## Ni3ZnGaSi (P-6m2)
r2SCAN meta-GGA results
magnetic moment: 0.00 μB/formula unit

## TaRu3 (Pm-3m)
r2SCAN meta-GGA results
magnetic moment: 0.00 μB/formula unit

## potassium diiodoaurate (KAuI2) (I-42m)
r2SCAN+rVV10 results
magnetic moment: 0.00 μB/formula unit

## Ni2Pt2B (P6_3/mmc)
r2SCAN meta-GGA results
remark: the magnetic order is undecided
magnetic moment: 0.34 μB/formula unit

## ScIrIn5 (P4/mmm)
r2SCAN meta-GGA results
magnetic moment: 0.00 μB/formula unit

## AgV2Sb3 (P-4m2)
DFT (PBE) results
remark: another spin order may be lower
magnetic moment: 1.83 μB/formula unit

## calcium fluoride (CaF2) (Pnma)
HSE06 hybrid DFT results
magnetic moment: 0.00 μB/formula unit

## LaCoSn5 (P4/mmm)
r2SCAN meta-GGA results
magnetic moment: 0.00 μB/formula unit

## B2 PdBe
r2SCAN meta-GGA results
magnetic moment: 0.00 μB/formula unit

## MgZnSi2O6 (C2/c)
r2SCAN meta-GGA results
magnetic moment: 0.00 μB/formula unit

## Dy6Ni2Sn (Immm)
r2SCAN+rVV10 results
remark: 4f moments left out
magnetic moment: 0.00 μB/formula unit

## Mg2V3O8 (P6_3mc)
r2SCAN+U results
magnetic moment: 3.00 μB/formula unit

## diphosphorus trioxide (P2O3) (P2_1/c)
r2SCAN+rVV10 results
magnetic moment: 0.00 μB/formula unit

## FeSc4V3O16 (P-4m2)
r2SCAN+U results
magnetic moment: 0.00 μB/formula unit

## V3S4Se2 (P3m1)
r2SCAN+D3(BJ) results
remark: other calculations of this phase find no net moment
magnetic moment: 2.93 μB/formula unit

## OsAlCl6 (R-3m)
r2SCAN+rVV10 results
remark: not the ground state
magnetic moment: 0.00 μB/formula unit

## CaAu (Pm-3m)
DFT (PBEsol) results
magnetic moment: 0.00 μB/formula unit

## CoPt7Si2 (I4/mmm)
DFT (PBEsol) results
remark: another spin order may be lower
magnetic moment: 2.74 μB/formula unit

## Ag2VO2(AsO4) (P-1)
r2SCAN meta-GGA results
magnetic moment: 0.00 μB/formula unit

## Mn2Fe2Ni3Pt9 (I4/mmm)
DFT (PBE) results
remark: another spin order may be lower
magnetic moment: 19.40 μB/formula unit

## Tb4Ru3Cu (P4/mmm)
r2SCAN meta-GGA results
remark: 4f moments left out
magnetic moment: 0.00 μB/formula unit

## Ru4GaAl4Ge (Pmma)
r2SCAN meta-GGA results
magnetic moment: 0.00 μB/formula unit

## KEr2CuSe4 (Cmcm)
r2SCAN meta-GGA results
remark: 4f moments left out
magnetic moment: 0.00 μB/formula unit

## PbSnTa2S4 (P3m1)
r2SCAN+rVV10 results
magnetic moment: 0.00 μB/formula unit